Computed values

Within r2SCAN, PtZr2Si2 [Immm, orthorhombic] is found to have a shear modulus G of 104 GPa, an elastic modulus of 260 GPa, a Poisson's ratio ν of 0.25, a mass density of 8.51 g cm⁻³, a B of 175 GPa and a universal anisotropy index A^U of 0.12. Cu6NiRh [P4/mmm, tetragonal] was studied in PBEsol, where its bulk resistivity at room temperature equals 7.3 μΩ·cm. Within r2SCAN and r2SCAN+rVV10, MgHgSn2P4 [I-4] (remark: signs depend on the cell's orientation) is found to have an electro-optic tensor element r63 of -3.83 pm/V, an electro-optic tensor element r41 of -3.66 pm/V, an electro-optic tensor element r51 of -0.02 pm/V and an electro-optic tensor element r13 of 0.01 pm/V. PdFeTe4 [P2/m, monoclinic] was studied in r2SCAN+rVV10, where its net magnetization equals 0.00 μB/atom. Within r2SCAN, a (001)-oriented surface of Ca3N2 [Pbca, orthorhombic] is found to have a surface energy σ of 0.90 J/m2. Within r2SCAN, PuScF6 [Fm-3m, cubic] is found to have a formation energy relative to the convex hull of 98 meV/atom, a cohesive energy of 5.69 eV per atom, a mass density of 4.17 g cm⁻³ and a formation energy per atom including spin-orbit coupling of -4.107 eV per atom. Within r2SCAN, ScHf2Cu4Ge4 [Immm] is found to have a ratio of absorption cross-section to particle volume for a small sphere suspended in water at wavelengths of 400 to 700 nm of 11 μm²/μm³ and a ratio of absorption cross-section to particle volume for a small sphere suspended in water at wavelengths of 700 to 1350 nm of 5.4 μm²/μm³. Electron carriers in struvite-type KMgAsO4·6H2O was studied in r2SCAN + SOC, where its Seebeck coefficient (1e+18 cm⁻³ doping, 600 K) equals -500 uV/K, its Seebeck coefficient (1e+19 cm⁻³ doping, 600 K) equals -304 uV/K and its Seebeck coefficient (1e+20 cm⁻³ doping, 600 K) equals -129 uV/K. Within HSE06, CuK3S2 [R-3c, rhombohedral] is found to have a calculated direct band gap of 3.47 eV and a calculated band gap with SOC of 3.35 eV. Within r2SCAN+rVV10, C14H10CdN6S2 [P-1] is found to have a stiffness coefficient c24 of -0.2 GPa, a stiffness coefficient c25 of -2.2 GPa, a stiffness coefficient c26 of -1.0 GPa, a stiffness coefficient c34 of -0.8 GPa, a stiffness coefficient c35 of -0.3 GPa and a stiffness coefficient c36 of -2.9 GPa. YPd2P2 [P4/nmm] was studied in r2SCAN, where its Y 4d partial density of states at the Fermi level per eV per Y atom equals 0.30, its Pd 4d partial density of states at the Fermi level per eV per Pd atom equals 0.22 and its P 3p partial density of states at the Fermi level per eV per P atom equals 0.27. Within r2SCAN+U, PuCoF6 [R-3, rhombohedral] is found to have an EFG tensor eigenvalue Vzz for Co of 9.21 ×10²¹ V/m², a quadrupole asymmetry parameter for cobalt of 0.00, a size of the Co NMR quadrupolar coupling CQ of 93.6 MHz, a highest NQR transition frequency for Co of 20.0 MHz, an EFG tensor eigenvalue Vzz for F of 6.78 ×10²¹ V/m² and a quadrupole asymmetry parameter for fluorine of 0.20. A (100)-oriented surface of InCu4Gd [F-43m, cubic] was studied in r2SCAN, where its surface energy σ equals 1.52 J/m2. Within HSE06+BSE, MgRb2GeO4 [I-4, tetragonal] is found to have an exciton binding energy (lowest direct state) of 0.722 eV and a 589 nm refractive index with excitonic contributions included of 1.774. matlockite-type BaHCl was studied in r2SCAN, where its stiffness coefficient c11 equals 66.2 GPa, its stiffness coefficient c12 equals 20.9 GPa, its stiffness coefficient c13 equals 26.0 GPa, its stiffness coefficient c33 equals 47.4 GPa, its stiffness coefficient c44 equals 19.9 GPa and its stiffness coefficient c66 equals 22.7 GPa. Within r2SCAN with HSE06 band edges, F_O in melilite-type ZnSr2Si2O7 (site 4e at 0.36 0.86 0.74) is found to have a charge-state transition level (+1/−1) referenced to the VBM of 4.89 eV and a charge-state transition level (+1/−1) under the CBM of 0.92 eV. AuCuSrP [P4/nmm, tetragonal] was studied in r2SCAN, where its width of the hyperbolic region equals 0.18 eV and its average interband ε₂ between 800 and 2500 nm equals 16. Within r2SCAN, a (105)-oriented surface of Ti2HfN2 [Immm, orthorhombic] is found to have a surface energy σ of 2.20 J/m2. Within SevenNet-0 (machine-learned potential), CoNbSi [P-62m, hexagonal] (remark: doubtful: it relaxed to a cell whose proportions differ from the given one's by over 8%) is found to have a bulk modulus B of 191 GPa. Within r2SCAN, Pb2BaF6 [Immm, orthorhombic] is found to have a frequency of the lowest Γ-point optical mode (negative values denote imaginary frequencies) of 42.24 cm⁻¹, an average high-frequency dielectric constant of 2.847 and an orientationally averaged refractive index in the long-wavelength limit of 1.687. a platinum (110) [Fm-3m]/PrCuS2 (001) [P2_1/c] stack, lattice match 2 was studied in r2SCAN+rVV10, where its shortest nearest-neighbour distance across the interface equals 2.25 Å and its interface dipole equals 0.620 eV. Within r2SCAN with HSE06 band edges, Li on Ca's site in Ca2TiSnSi2O10 [P-1] is found to have a charge-state transition level (0/−1) referenced to the VBM of 1.51 eV and a charge-state transition level (0/−1) under the CBM of 3.53 eV. Within r2SCAN+rVV10, amorphous 45.7Nb2O5-42.5TiO2-11.8Ga2O3 (mol%) (remark: a learned potential made the glass; this method failed its lab check; its conductivities tend to be low) is found to have a kAF (T = 300 K) of 0.842 W/(m·K) and a thermal diffusivity coefficient at 300 K of 0.370 mm²/s. Within HSE06, Mn3CaCs4Cl12 [Im-3m, cubic] is found to have a maximum absolute local magnetic moment on Mn (atomic-sphere integration) of 4.46 μ_B. Within r2SCAN, Al2NbHf3 [P-3m1, trigonal] is found to have a density of states at the Fermi level of 0.82 per eV per atom. Within r2SCAN, Ba3Se2O6I2 [C2/c, monoclinic] is found to have a calculated band gap of 4.45 eV. Mn2CoSr8N8 [C2/m, monoclinic] was studied in r2SCAN, where its shear modulus G equals 35.5 GPa, its elastic modulus equals 90.6 GPa, its Poisson's ratio ν equals 0.28, its mass density equals 4.58 g cm⁻³, its B equals 65.9 GPa and its universal anisotropy index A^U equals 0.35. Ni8La16O33 [P-4, tetragonal] was studied in r2SCAN+U, where its cell volume per atom equals 13.4 Å³/atom. TlPr2 [Pmmn, orthorhombic] was studied in r2SCAN (remark: without LO-TO splitting), where its top zone-centre optical mode equals 129 cm⁻¹. Mg2Pd3Si2 [R3m] was studied in r2SCAN, where its per-atom electron population of the occupied Pd(4d) states equals 9.4, its centroid of the occupied Pd 4d PDOS (EF = 0) equals -4.06 eV, its per-atom electron population of the occupied Si(3p) states equals 3.3 and its centroid of the occupied Si 3p PDOS (EF = 0) equals -3.69 eV. AlNbTi2C2 [P3m1, trigonal] was studied in r2SCAN, where its phonon contribution to the basal-plane electrical resistivity at 300 K equals 26.07 μΩ·cm, its c-axis ρe-ph at 300 K equals 113.0 μΩ·cm, its electron-phonon coupling constant λ equals 0.141 and its 300 K electron mean free path equals 11.55 nm. Sb_Hf in VHfS4 [P-3m1, trigonal] (1 in 6) was studied in r2SCAN (remark: doubtful: it includes the strain energy of another functional's geometry), where its ΔE_sub equals 5.42 eV.